MnRhCoGe (space group F4̄3m), +2% uniaxial deformation along [111] by PET-OMat-S (machine-learned potential) => E_strain 3.495 meV/atom, stress along the uniaxial loading direction (positive for tension) 4.199 GPa
nickel selenate (space group C2/c) by r2SCAN+U => ΔE_f -0.86 eV/atom